Computed values

Ni₂IrSn intermetallic (P4/mmm) / r²SCAN / nearest neighbours (Ni–Ir) 2.69 Å / nearest neighbours (Ni–Sn) 2.69 Å
lanthanum iron carbide (La₂Fe₁₇C₂) (C2/m) / r²SCAN / nearest neighbours (Fe–C) 1.89 Å / nearest neighbours (Fe–Fe) 2.40 Å / nearest neighbours (La–C) 2.63 Å
BaPtZnIn intermetallic (R3m) / r²SCAN / nearest neighbours (Pt–Zn) 2.60 Å / nearest neighbours (Pt–In) 2.82 Å / nearest neighbours (Ba–In) 3.50 Å
Sr8NiRh2 (P-1) / r²SCAN / nearest neighbours (Rh–Rh) 2.64 Å / nearest neighbours (Sr–Rh) 2.91 Å / nearest neighbours (Sr–Ni) 2.93 Å
MgRhIrSn intermetallic (F4̄3m) / r²SCAN / nearest neighbours (Mg–Ir) 2.73 Å / nearest neighbours (Rh–Sn) 2.73 Å
Zr₂V₃Ru intermetallic (R3̄m) / r²SCAN / nearest neighbours (V–Ru) 2.56 Å / nearest neighbours (Zr–V) 2.99 Å
lithium uranium sulfide (Li₂US₄) (Imma) / r²SCAN / nearest neighbours (U–S) 2.43 Å / nearest neighbours (Li–S) 2.45 Å
KPO₂NH (R3̄) / r²SCAN / nearest neighbours (N–H) 1.03 Å / nearest neighbours (P–O) 1.49 Å / nearest neighbours (K–O) 2.75 Å